Calculated properties

When LiZrRhGe in F-43m is calculated with TASK (remark: doubtful), the directionally averaged hole effective mass (harmonic mean) is 0.846 mₑ. We ran MS1 on TlSbF6 in R-3, rhombohedral and found that its directionally averaged hole effective mass (harmonic mean) is 3.193 mₑ and its relative total energy (R-3m phase taken as zero) is -1.22 meV atom⁻¹. We ran mBJ on CaC2 (calcium carbide) in I4/mmm, tetragonal (+1.5% biaxial strain in the (001) plane) (remark: doubtful) and found that its directionally averaged hole effective mass (harmonic mean) is 2.529 mₑ. We ran DFT (PBEsol) on Cd4HgZnTe6 (cadmium mercury zinc telluride) in P3m1, trigonal (remark: doubtful: the gap is so narrow that the bands may be inverted) and found that its directionally averaged hole effective mass (harmonic mean) is 0.087 mₑ. We ran BLYP+D3(BJ)-ATM on Ba2PtH4 in I4/mmm and found that its directionally averaged hole effective mass (harmonic mean) is 1.136 mₑ, its modulus of rigidity (Hill average) is 13.33 GPa, its VRH-averaged elastic modulus E is 35.77 GPa, its single-crystal elastic constant C11 is 74.40 GPa and its single-crystal elastic constant C12 is 21.12 GPa. We ran GLLB-SC on calcite-type InBO3 in R-3c (-1% uniaxial strain along [1-100]) (remark: doubtful) and found that its directionally averaged hole effective mass (harmonic mean) is 1.800 mₑ. When GaBP2 in Cmmm, orthorhombic is calculated with r2SCAN meta-GGA, the directionally averaged hole effective mass (harmonic mean) is 0.345 mₑ, the modulus of rigidity (Hill average) is 71.99 GPa, the VRH-averaged elastic modulus E is 176.9 GPa, the mixing enthalpy with respect to P42/mnm GaP and P42/mnm BP is 153.0 meV atom⁻¹, the Voigt-Reuss-Hill Poisson ratio ν_VRH is 0.229 and the calculated Vickers hardness (empirical relation) is 10.87 GPa. When Mg4ZnS4Te in Imm2 is calculated with DFT (PBEsol) (remark: doubtful), the directionally averaged hole effective mass (harmonic mean) is 0.574 mₑ. When InBiSe2 (indium bismuth selenide) in R3m, rhombohedral (+1% uniaxial strain along [1-100]) is calculated with DFT-LDA (remark: doubtful: the k-points may have missed a band edge, or a crossing of bands), the directionally averaged hole effective mass (harmonic mean) is 0.125 mₑ. When PbSiCl6 in Fm-3m, cubic is calculated with GLLB-SC (remark: doubtful), the directionally averaged hole effective mass (harmonic mean) is 1.991 mₑ. We ran HSE06 hybrid DFT on La2TaNbO8 in C2 (+1.6% biaxial strain in the (100) plane) (remark: doubtful) and found that its directionally averaged hole effective mass (harmonic mean) is 1.665 mₑ. When H2CdF4 in C2/m is calculated with DFT (PBEsol), the directionally averaged hole effective mass (harmonic mean) is 2.471 mₑ.